Calculated properties

DFT (PBE) run on monoclinic In2GaAlP4 [Cm, #8] finished: volume of the conventional unit cell (16 atoms) = 375.4 Å³, volume per atom = 23.46 Å³
r2SCAN+rVV10 run on orthorhombic AsOBr [Pbcm, #57] finished: unit cell volume (12 atoms) = 275.8 Å³
AM05 run on tetragonal Mg3Pt2Ag [P4/mmm, #123] finished: volume of the conventional unit cell (Z = 1) = 96.85 Å³
r2SCAN+U run on orthorhombic ZnCrVO4 [Imma, #74] finished: cell volume = 293.2 Å³, number of atoms in the cell = 28